Calculated properties

* Cs2(N3)Br (No. 127), free holes: r2SCAN+SOC highest power factor over relaxation time (300 K) 6.7 ×10¹⁰ W/(m K² s), highest power factor over relaxation time (600 K) 11 ×10¹⁰ W/(m K² s), highest power factor over relaxation time (900 K) 12 ×10¹⁰ W/(m K² s)
* Ge3AsP2 (C2/m), electrons: r2SCAN+SOC (remark: The undoped crystal's own electrons and holes change the coefficient by 10 μV/K or more up to 10¹⁹ per cm³ at 900 K, and the second set's often at heavier doping and lower temperature too. Those values hang on the gap, and on giving electrons and holes the same relaxation time. r2SCAN usually makes a gap too narrow. HSE06 gives these bands a gap of 1.07 eV) highest power factor over relaxation time (300 K) 25 ×10¹⁰ W/(m K² s), highest power factor over relaxation time (600 K) 68 ×10¹⁰ W/(m K² s), highest power factor over relaxation time (900 K) 110 ×10¹⁰ W/(m K² s)